{"compound": "CsRh2In2", "space_group": "P4/nmm", "method": "r2SCAN+rVV10", "magnetic moment [μB/formula unit]": 0.00}
{"compound": "BaIn2O2S2", "space_group": "P-6m2", "method": "DFT (r2SCAN)", "magnetic moment [μB/formula unit]": 0.00}
{"compound": "magnesite (MgCO3)", "space_group": "R-3c", "method": "DFT (r2SCAN)", "magnetic moment [μB/formula unit]": 0.00}
{"compound": "Fe5O6Cl3", "space_group": "P-3m1", "method": "DFT (r2SCAN)", "magnetic moment [μB/formula unit]": 0.00}
{"compound": "Bi7NbSi8O28", "space_group": "P1", "method": "DFT (r2SCAN)", "remark": "the magnetic order is undecided", "magnetic moment [μB/formula unit]": 2.00}
{"compound": "InGaS2", "space_group": "R3m", "method": "hybrid DFT (HSE06)", "magnetic moment [μB/formula unit]": 0.00}
{"compound": "Cu6Al6Si11P20Se4", "space_group": "P1", "method": "hybrid DFT (HSE06)", "magnetic moment [μB/formula unit]": 0.00}
{"compound": "La2InCrO6", "space_group": "P21/c", "method": "DFT-PBE", "magnetic moment [μB/formula unit]": 3.0}
{"compound": "Tl3TaSe4", "space_group": "I-43m", "method": "DFT (r2SCAN)", "magnetic moment [μB/formula unit]": 0.00}
{"compound": "HgZn2(SeH)Se2Cl", "space_group": "P21/m", "method": "HSE06+D3", "magnetic moment [μB/formula unit]": 0.00}
{"compound": "Gd6IrO12", "space_group": "R-3", "method": "DFT (r2SCAN)", "magnetic moment [μB/formula unit]": 0.00}
{"compound": "LaSc2N3", "space_group": "Imm2", "method": "DFT (r2SCAN)", "magnetic moment [μB/formula unit]": 0.00}
{"compound": "C2H2O4", "space_group": "P21/c", "method": "r2SCAN+D4", "magnetic moment [μB/formula unit]": 0.00}
{"compound": "UNi4In", "space_group": "F-43m", "method": "DFT (r2SCAN)", "remark": "other calculations of this phase find no net moment", "magnetic moment [μB/formula unit]": 2.05}
{"compound": "Fe3SnSe2", "space_group": "P63/mmc", "method": "hybrid DFT (HSE06)", "remark": "another spin order may be lower", "magnetic moment [μB/formula unit]": 8.64}
{"compound": "Rb2Na3Lu5O10", "space_group": "R-3m", "method": "DFT (r2SCAN)", "magnetic moment [μB/formula unit]": 0.00}